Computed values

## Sc2Ru3Ga (space group R-3m)
DFT-r2SCAN results
states at the Fermi level: 0.62 per eV per atom

## Al1 B1 La2 Pt6 (space group #107)
DFT-r2SCAN results
states at the Fermi level: 0.15 per eV per atom

## Ge1 La3 Zn1 (space group #2)
DFT-r2SCAN results
states at the Fermi level: 0.77 per eV per atom

## Ba2 Bi1 O6 Zn1 (space group #225)
DFT-r2SCAN results
states at the Fermi level: 0.53 per eV per atom

## Li1 Nd1 Sn2 (space group #63)
DFT-r2SCAN results
states at the Fermi level: 0.26 per eV per atom

## VCu5Zn4 (space group P4/mmm)
DFT-r2SCAN results
states at the Fermi level: 0.28 per eV per atom

## Ta5AlP2 (space group I4/mcm)
DFT-r2SCAN results
states at the Fermi level: 0.44 per eV per atom

## Al6 Au1 Dy2 Si4 (space group #166)
DFT-r2SCAN results
states at the Fermi level: 0.21 per eV per atom

## Ca1 Ga6 Mg2 (space group #191)
DFT-r2SCAN results
states at the Fermi level: 0.34 per eV per atom

## Hf1 Zn2 (space group #189)
DFT-r2SCAN results
states at the Fermi level: 0.17 per eV per atom

## Ni1 Rh1 Y2 (space group #123)
DFT-r2SCAN results
states at the Fermi level: 0.56 per eV per atom

## B2 Ru5 Sc2 Sn1 (space group #127)
DFT-r2SCAN results
states at the Fermi level: 0.79 per eV per atom